DFT results

Compound  Space group  Theory  Result
MnInSi  I4/mmm  DFT (r2SCAN)  magnetic moment 0.00 μB per formula unit
SrYFe4O7  C2  PBE+U  magnetic moment 0.00 μB per formula unit
Ag7Al  P4/mmm  DFT (r2SCAN)  net magnetisation per formula unit 0.00 Bohr magnetons
Ti3TaAl8  Imm2  DFT (r2SCAN)  total magnetic moment 0.00 μB per formula unit